At the PBEsol level, MgSiPSb in Cc, monoclinic shows a volume of the conventional unit cell of 396.8 Å³, a number of atoms in the cell of 16 and a volume per atom of 24.80 Å³. At the PET-OMat-S+D3(BJ) (machine-learned potential) level, B1 CaS shows a volume of the conventional unit cell (Z = 4) of 179.6 Å³.